DFT results

When C15 Mn2U is calculated with r2SCAN meta-GGA, the volume of the conventional unit cell is 390.7 Å³ and the number of formula units Z is 8.
We ran DFT (PBEsol) on Co3Pt3Nb2 in P-4m2 and found that its unit cell volume (8 atoms) is 108.5 Å³ and its volume per atom is 13.56 Å³.